| Compound | Symmetry | Method | Result |
|---|---|---|---|
| MoTiSi3C5 | P3m1 | PET-OMat-S (machine-learned potential) | conventional cell volume (Z = 1) 115.3 Å³ |
| Zr5WZn2 | I4/mmm | PET-OMAD-S (machine-learned potential) | cell volume V 302.5 Å³; number of atoms in the cell 16; volume per atom 18.91 Å³ |
| NaH | Fm-3m | PBE+D3(BJ) | cell volume (Z = 4) 105.4 Å³ |
| CuO | P42/mmc | MACE-MPA-0 (machine-learned potential) | unit-cell volume 44.76 Å³; number of formula units Z 2 |
| ZrVC2 | P4/mmm | PBEsol | volume of the unit cell 43.29 Å³; number of formula units Z 1 |
| Cd3ZnS4 | P-43m | WC | conventional cell volume 184.4 Å³; number of formula units Z 1 |
| Ce2O2Se | P-3m1 | r²SCAN | unit cell volume 98.56 Å³; number of formula units Z 1; volume per atom 19.71 Å³ |
| ZrPtSb | Pnma | r²SCAN | volume of the conventional unit cell (12 atoms) 241.7 Å³ |